Calculated properties

Q: What does PBEsol give for NiCoSi2 [P4/mmm]?
A: The bulk modulus is 216 GPa.